Calculated properties

r²SCAN with spin–orbit coupling predicts that holes in BaMg2Si2O7 [C2/c] (remark: The holes are so heavy that they may hop rather than move in bands, which the calculation assumes) has a Seebeck coefficient at 900 K (doping 1e+18 per cm³) of 849 μV/K, a Seebeck coefficient at 900 K (doping 1e+19 per cm³) of 650 μV/K, a Seebeck coefficient at 900 K (doping 1e+20 per cm³) of 452 μV/K and a Seebeck coefficient at 900 K (doping 1e+21 per cm³) of 255 μV/K.
DFT-r2SCAN gives Pt$_2$AuZn$_2$ [P4/mbm] a field gradient Vzz (Zn) of -5.26 ×10²¹ V/m², a field gradient's asymmetry (Zn) of 0.81, a quadrupole coupling size (Zn) of 15.5 MHz and a highest NQR line (Zn) of 4.24 MHz.
DFT-HSE06 gives Tl$_2$SrFeBr$_6$ [P$\bar{1}$] a sizes of the largest moments within atomic spheres (Fe) of 3.63 μB.
DFT-PBEsol predicts that SrCaNi$_2$Si$_2$ [P4mm] has a density of states within about 0.4 eV of the Fermi level of 0.696 states/eV per atom and a highest zone-centre vibration of the computed cell of 332.9 cm⁻¹.
r²SCAN+rVV10 predicts that Ba3Cd2P4 [C2/m] (remark: without scattering by electrons) has a lattice thermal conductivity along a at 300 K by the Boltzmann equation in r2SCAN of 2.22 W/(m K), a lattice thermal conductivity along b at 300 K by the Boltzmann equation in r2SCAN of 2.96 W/(m K), a lattice thermal conductivity along c at 300 K by the Boltzmann equation in r2SCAN of 1.97 W/(m K), a mean lattice thermal conductivity with one isotope of each element at 300 K by the Boltzmann equation in r2SCAN of 2.42 W/(m K) and a lattice thermal conductivity in its best direction at 300 K by the Boltzmann equation in r2SCAN of 2.96 W/(m K).
DFT-r2SCAN predicts that MnCo$_7$ [Fm$\bar{3}$m] has a net moment of 1.98 μB/atom.
DFT-r2SCAN gives Rb2LiLa(BO3)2 [P21/c] (remark: without LO-TO splitting) a top optical phonon of 1367 cm-1.
r²SCAN+rVV10 gives RbGdTe$_4$ [P4/nbm] (absolute temperature 300 K) a frequency below which heat is carried in 100 nm grains (50%) of 39 cm-1 and a frequency below which heat is carried in 100 nm grains (90%) of 82 cm-1.
DFT-r2SCAN predicts that Cu2SbAs [Amm2] has a unscreened plasma energy of free electrons of 6.00 eV, a least unscreened plasma energy over polarisations of 3.00 eV, a lowest plasmon of 15.96 eV, a plasmonic quality −ε1/ε2 at 633 nm of 0.87 and a sunlight absorbed by an opaque piece of 36 %.
r²SCAN+U predicts that FeHfSbO$_6$ [P4$_2$nm] has a bulk modulus of 211 GPa.
r²SCAN+rVV10 predicts that MgIn$_2$Po$_4$ [I$\bar{4}$2m] has a mean Bader basin volume (Mg) of 8.6 Å³, a mean Bader basin volume (In) of 27.2 Å³ and a mean Bader basin volume (Po) of 50.2 Å³.
DFT-r2SCAN gives LaNi$_2$ [I4$_1$/amd] a net moment of 0.07 μB/atom.
rSCAN gives NiAg$_2$Cu$_3$Sn$_6$ [P3m1] (remark: doubtful: it includes the strain energy of another functional's geometry) an energy of formation of 0.01 eV/atom.
DFT-r2SCAN gives La$_2$Te$_4$O$_{11}$ [C2/c] (absolute temperature 300 K) a median speed (heat carriers along the worst direction) of 1.3 km/s and a median lifetime (heat carriers along the worst direction) of 11 ps.
r²SCAN+rVV10 predicts that HgZnSnTe$_4$ [P$\bar{4}$2$_1$m] has a volume of 33.3 Å³/atom.
PET-MAD-S 1.6+D3(BJ) (machine-learned potential) gives Pb$_2$Hg$_4$SSe$_5$ [P3m1] an energy of formation of -0.30 eV/atom.
DFT-r2SCAN gives Ca$_2$CmO$_4$ [Pbam] an energy of formation of -3.12 eV/atom.
DFT-r2SCAN predicts that La3Ti2TaO11 [Pmc21] has a mean electron mass of 2.20 m_e.
DFT-r2SCAN gives Ni$_3$GaTe$_2$(0001) surface [P6$_3$/mmc] (spin-paired calculation) a work function of 4.38 eV.
r²SCAN with HSE06 band edges gives the Si vacancy in Ba$_3$SiO$_5$ [I4/mcm] (at the allowed chemical potentials that minimize its formation energy) (remark: further charges may be stable) a formation energy with Fermi level in mid gap of 0.09 eV.
HSE06+BSE predicts that C4H12Si [Pnma] has a binding energy of the lowest direct exciton of 1.176 eV, an energy of the lowest bright exciton of 6.034 eV and a refractive index at 589 nm with excitons of 1.643.
DFT-r2SCAN predicts that YIn$_2$Ga [P4/mmm] has an elastic constant (C11) of 111 GPa, an elastic constant (C12) of 42.8 GPa, an elastic constant (C13) of 43.8 GPa, an elastic constant (C33) of 97.4 GPa, an elastic constant (C44) of 28.0 GPa and an elastic constant (C66) of 35.7 GPa.
r²SCAN+rVV10 shifted to the HSE06 gap predicts that Bi$_2$GeS$_4$ [Pnma] has a refractive index at 589 nm (along a) of 4.44, a refractive index at 589 nm (along b) of 4.37 and a refractive index at 589 nm (along c) of 4.52.
Experiment gives AgAlS2 (I-42d) a refractive index of 2.3 (chalcopyrite). r²SCAN+rVV10 with independent particles and HSE06's gap, at long wavelengths gives chalcopyrite AgAlS$_2$ [I$\bar{4}$2d] a long-wave birefringence by independent particles of 0.060 and a long-wave refractive index by independent particles of 2.28.
r²SCAN with spin–orbit coupling predicts that Cu$_2$BeGeTe$_4$ [I$\bar{4}$] has a r2SCAN gap with the coupling of 0.00 eV.
r²SCAN+rVV10 predicts that UBr₂F [R3m, #160] has an other spins edge below the valence band top of 3.01 eV and an other spins edge above the conduction band bottom of 0.71 eV.
DFT-r2SCAN gives Ba$_3$LuIr$_2$O$_9$ [P6$_3$/mmc] an elastic constant (C11) of 208 GPa, an elastic constant (C12) of 96.6 GPa, an elastic constant (C13) of 92.9 GPa, an elastic constant (C33) of 262 GPa and an elastic constant (C44) of 43.2 GPa.
DFT-HSE06 gives Li$_2$ZnSnTe$_4$ [I$\bar{4}$] a calculated band gap of 1.80 eV.
DFT-r2SCAN predicts that Sc$_4$HfTiIn$_6$ [I4/mmm] ((001) in-plane biaxial strain of +2.25%, no out-of-plane cell relaxation) has a lowest optical phonon at the zone centre (negative if imaginary) of 62.72 cm⁻¹.
DFT-HSE06 gives Mo$_2$CuRh [Pmm2] (remark: doubtful: it includes the strain energy of another functional's geometry) an energy of formation of 0.05 eV/atom.
DFT-r2SCAN gives BaAuGa$_{11}$ [C2/m] a resistivity times mean free path along worst axis of 16.0 ×10⁻¹⁶ Ω m².
DFT-PBEsol predicts that KHSO3 [P-1] has a mean electron mass of 1.46 m_e.